DFT results

## intermetallic AuPd₂In (I4/mmm, tetragonal)
mBEEF results
remark: doubtful
average Fermi velocity: 10.20 10⁵ m/s

## intermetallic Ni₂CuGa (P4/mmm, tetragonal)
GGA-PBEsol results
remark: doubtful
average Fermi velocity: 3.618 10⁵ m/s

## bct In
GAM results
remark: doubtful
average Fermi velocity: 14.93 10⁵ m/s

## Hf2PdIr (Fm-3m), on the lattice of Hf2MnIr
r2SCAN-L results
remark: doubtful
average Fermi velocity: 5.170 10⁵ m/s